## HfRhPtAl (I-4m2)
r2SCAN results
calculated Eg (with SOC): 0.00 eV

## Ca3 Sc1 Se8 Y3 (R-3m, No. 166)
r2SCAN+rVV10 results
mean Bader charge on calcium atoms: 1.45 e
mean Bader charge on yttrium atoms: 1.85 e
mean Bader charge on scandium atoms: 1.76 e
mean Bader charge on selenium atoms: -1.46 e

## La1 Sn1 Ta1 (P4/nmm, No. 129)
r2SCAN results
imaginary dielectric function ε2 (interband only) at 3 eV: 14
imaginary dielectric function ε2 (interband only) at 5 eV: 8.8

## Ga2 Mn1 S3 Te1 (P1, No. 1)
r2SCAN and HSE06 results
maximum longitudinal piezoelectric coefficient e33*: 0.21 C m⁻²
effective d33 along the optimum direction: 4.0 pC/N
largest shear piezoelectric strain coefficient: 8.4 pC/N
magnitude of dh: 1.0 pC/N
longitudinal g_max: 48.0 mV m/N
maximum thickness-mode electromechanical coupling coefficient k_t²: 0.6 %

## SrTiO3 (Imma), O vacancy, site 8g at 0.25 0.51 0.25
HSE06 results
remark: further charges may be stable; By its imaginary polar vibration the perfect crystal would distort at 0 K, and these numbers are for the undistorted form
ε(+2/+1) − Ev: 3.38 eV
Ec − ε(+2/+1): 0.00 eV
ε(+1/0) − Ev: 3.38 eV
Ec − ε(+1/0): 0.00 eV

## As2 Fe1 K3 O6 (P-3m1, No. 164)
r2SCAN+U results
E_hull: 32 meV per atom
crystal density: 3.71 g/cm3

## Ag1 Br1 Cl5 Cs1 Ru1 (P1, No. 1)
PET-OMat-S (machine-learned potential) results
mean atomic volume: 34.4 Å³/atom

## C10H4Fe2O7S (P-1, No. 2)
HSE06 results
calculated VBM–CBM gap: 3.67 eV

## TaSe2 (P-1)
r2SCAN+rVV10 results
calculated VBM–CBM gap: 0.00 eV
observed: TaSe2 (2H, P63/mmc): band gap = 0 eV (a metal, no gap)

## Be1 Mg1 Te2 (I-42d, No. 122)
r2SCAN results
crystal density: 4.32 g/cm3
energy relative to competing phases: 39 meV per atom
atomisation energy per atom: 3.24 eV per atom

## Ag1 Sc1 Se1 Te1 (R-3m, No. 166), under 1 GPa pressure
r2SCAN results
mean atomic volume: 24.5 Å³/atom

## S1 Y2 Zn1 (Cmcm, No. 63)
r2SCAN results
r2SCAN electron-phonon resistivity at 300 K in the lowest-resistivity direction: 48.34 micro-ohm cm
r2SCAN electrical resistivity anisotropy ratio (max/min): 1.89
phonon-limited resistivity at 77 K from the Ziman formula (r2SCAN): 11.69 micro-ohm cm
temperature coefficient of resistivity (TCR) due to electron-phonon scattering at 300 K, calculated with r2SCAN: 0.351 % per K
r2SCAN Drude scattering time τ at 300 K: 7.3 fs
unscreened plasma frequency ωp from the r²SCAN functional: 3.28 eV